First-principles data

## strontium tantalum oxynitride in C222_1
r²SCAN results
energy above the convex hull: 0.0 meV per atom
cohesive energy per atom: 6.72 eV atom⁻¹
mass density: 8.00 g/cm^3
E_form (SOC): -2.673 eV atom⁻¹

## Rb2SrNpS4 in P2/m
r²SCAN+rVV10 results
energy above the convex hull: 14 meV per atom
cohesive energy per atom: 4.51 eV atom⁻¹
mass density: 4.45 g/cm^3
E_form (SOC): -1.918 eV atom⁻¹

## Sr6TeS4 in Cmcm
r²SCAN+rVV10 results
energy above the convex hull: 88 meV per atom
cohesive energy per atom: 4.50 eV atom⁻¹
mass density: 3.90 g/cm^3
E_form (SOC): -2.092 eV atom⁻¹

## Ac2CdZrO6 in P2_1/c
r²SCAN results
energy above the convex hull: 0.0 meV per atom
cohesive energy per atom: 6.32 eV atom⁻¹
mass density: 8.27 g/cm^3
E_form (SOC): -3.235 eV atom⁻¹

## Cs4TlMn3Br12 in Im-3m
r²SCAN+U+rVV10 results
energy above the convex hull: 36 meV per atom
mass density: 4.71 g/cm^3
E_form (SOC): -1.512 eV atom⁻¹

## Cs3AsO3S in P2_1/m
r²SCAN+rVV10 results
energy above the convex hull: 0.0 meV per atom
cohesive energy per atom: 3.87 eV atom⁻¹
mass density: 4.55 g/cm^3

## Cs4Ga2Se5 in P-1
r²SCAN+rVV10 results
energy above the convex hull: 3 meV per atom
cohesive energy per atom: 3.32 eV atom⁻¹
mass density: 4.54 g/cm^3

## Ba3CoPu2O9 in P-3m1
r²SCAN+U results
energy above the convex hull: 0.0 meV per atom
mass density: 7.99 g/cm^3
E_form (SOC): -3.042 eV atom⁻¹

## AlSiSe in R-3m
r²SCAN+rVV10 results
energy above the convex hull: 0.0 meV per atom
cohesive energy per atom: 4.33 eV atom⁻¹
mass density: 3.17 g/cm^3

## C16H14Cl2N2 in P-1
r²SCAN+rVV10 results
energy above the convex hull: 283 meV per atom
cohesive energy per atom: 4.97 eV atom⁻¹
mass density: 1.52 g/cm^3

## Sr2BiTaO6 in P4mm
r²SCAN results
energy above the convex hull: 129 meV per atom
cohesive energy per atom: 5.76 eV atom⁻¹
mass density: 6.81 g/cm^3
E_form (SOC): -2.621 eV atom⁻¹

## Fr3AgF4 in Immm
r²SCAN results
energy above the convex hull: 31 meV per atom
mass density: 6.84 g/cm^3
E_form (SOC): -2.352 eV atom⁻¹

## C12H11NO6 in P-1
r²SCAN+rVV10 results
energy above the convex hull: 356 meV per atom
cohesive energy per atom: 4.96 eV atom⁻¹
mass density: 1.57 g/cm^3

## CsLiTeBr6 in P312
r²SCAN+rVV10 results
energy above the convex hull: 72 meV per atom
cohesive energy per atom: 2.59 eV atom⁻¹
mass density: 3.64 g/cm^3
E_form (SOC): -1.049 eV atom⁻¹

## Rb3La2PmSe6 in C2/m
r²SCAN+rVV10 results
remark: 4f levels left out
energy above the convex hull: 1 meV per atom
mass density: 4.83 g/cm^3

## AuC3NH5Cl in P2_1/m
r²SCAN+rVV10 results
energy above the convex hull: 301 meV per atom
cohesive energy per atom: 4.18 eV atom⁻¹
mass density: 3.67 g/cm^3
E_form (SOC): -0.111 eV atom⁻¹

## FrAs4O6I in P6/mmm
r²SCAN+rVV10 results
energy above the convex hull: 0.0 meV per atom
mass density: 5.16 g/cm^3
E_form (SOC): -1.405 eV atom⁻¹

## CsAg2TaTe4 in Ama2
r²SCAN+rVV10 results
energy above the convex hull: 0.0 meV per atom
cohesive energy per atom: 3.70 eV atom⁻¹
mass density: 6.09 g/cm^3
E_form (SOC): -0.516 eV atom⁻¹

## C8H10O4 in P-1
r²SCAN+rVV10 results
energy above the convex hull: 231 meV per atom
cohesive energy per atom: 4.76 eV atom⁻¹
mass density: 1.48 g/cm^3

## Rb2Sr2US6 in C2/m
r²SCAN+rVV10 results
energy above the convex hull: 51 meV per atom
cohesive energy per atom: 4.56 eV atom⁻¹
mass density: 3.73 g/cm^3
E_form (SOC): -1.845 eV atom⁻¹

## Cs2MnSiO4 in Cmc2_1
r²SCAN+U results
energy above the convex hull: 0.0 meV per atom
mass density: 4.46 g/cm^3

## LaYUO6 in P-31c
r²SCAN results
energy above the convex hull: 108 meV per atom
cohesive energy per atom: 6.99 eV atom⁻¹
mass density: 6.49 g/cm^3
E_form (SOC): -3.630 eV atom⁻¹

## LiUBr2Cl4 in C2
r²SCAN+rVV10 results
energy above the convex hull: 12 meV per atom
cohesive energy per atom: 3.84 eV atom⁻¹
mass density: 4.10 g/cm^3
E_form (SOC): -1.872 eV atom⁻¹

## YBe3As3 in R-3
r²SCAN results
energy above the convex hull: 0.0 meV per atom
cohesive energy per atom: 4.10 eV atom⁻¹
mass density: 4.51 g/cm^3